## Al3GaP4 [P-43m, #215]
r²SCAN+SOC results
undoped Seebeck coefficient α at 900 K (scattering rate ∝ DOS): -538 μV/K

## CaGaGe [P6_3/mmc, #194]
HSE06+SOC results
undoped Seebeck coefficient α at 300 K (scattering rate ∝ DOS): 22 μV/K
undoped Seebeck coefficient α at 900 K (scattering rate ∝ DOS): 19 μV/K